First-principles data

r2SCAN+U run on BaCr2O7 [C2/c] finished: computed minimum vertical gap between the valence and conduction bands = 2.94 eV
BEEF-vdW, on RPBE's structures run on RuIr3Zn12 [P-6m2], (0001) surface finished: C adsorption energy (BEEF-vdW) = 3.22 eV, BEEF-vdW adsorption energy of CH3 = 0.78 eV, BEEF-vdW adsorption energy difference E_ads(C) − E_ads(CH3) = 2.43 eV
DFT (r2SCAN) run on SrYMg2 [P4/mmm] finished: V_zz(Mg) = 0.92 ×10²¹ V/m², Mg quadrupolar asymmetry parameter η_Q = 0.88, size of the Mg NMR quadrupolar coupling C_Q = 4.42 MHz, frequency of the uppermost Mg NQR line = 1.19 MHz
r2SCAN with spin–orbit coupling run on BaAl2GeS6 [P1], electrons finished: thermoelectric power (TEP) at 300 K with doping of 1e+18 per cubic centimetre = -636 μV K⁻¹, thermoelectric power (TEP) at 300 K with doping of 1e+19 per cubic centimetre = -439 μV K⁻¹, thermoelectric power (TEP) at 300 K with doping of 1e+20 per cubic centimetre = -250 μV K⁻¹, thermoelectric power (TEP) at 300 K with doping of 1e+21 per cubic centimetre = -89 μV K⁻¹